Computed values

[DFT (r2SCAN)] GdPd6Pb (#225): formation energy per atom = -0.56 eV/atom
[r²SCAN+U] LaFeMoO6 (#143): magnetic moment = 0.00 μB/atom
[MACE-MPA-0 (machine-learned potential)] PtSb (#194), using the NiSb cell parameters: bulk modulus B = 296 GPa
[DFT (r2SCAN)] Li2Zn3Al (P63/mmc): magnetic moment = 0.00 μB/atom
[r²SCAN+U+rVV10] iron dibromide (FeBr2) (#58): maximum altermagnetic splitting ΔE_max = 0.43 eV, average altermagnetic (AM) splitting of opposite-spin bands = 0.056 eV, stabilization energy of the best altermagnetic state over the best non-altermagnetic state = 13.2 meV per magnetic atom
[MACE-MPA-0+D3(BJ) (machine-learned potential)] delta-gallium monoselenide, nanosheet, 3L: cleavage energy = 0.34 J/m²
[DFT (PBEsol)] aluminium antimonide (AlSb) (#216), applied [001]–[110] shear of +5.4%: average nearest-neighbor distance = 2.641 Å, shortest bond length from Sb to its first coordination sphere = 2.641 Å, longest Sb–neighbour distance in the first coordination sphere = 2.693 Å
[DFT (PBEsol)] hafnium(IV) carbide (HfC) (#225), using the NbC cell parameters: electron-phonon coupling strength λ = 0.138, 300 K electron mean free path = 35.53 nm
[Stillinger-Weber (force field)] ordered Cd0.75Hg0.25Se (#215): mixing energy relative to HgSe and CdSe in the F-43m structure = 0.082 meV per atom
[DFT (PBE)] La5Sn4 (#64): formation energy per atom = -0.78 eV/atom
[DFT (r2SCAN)] LiTi2In (#139): formation energy per atom = -0.06 eV/atom
[DFT (PBE)] ordered CdS0.5Se0.5 (#115), -2.4% equibiaxial strain in (001): volume = 27.2 Å^3/atom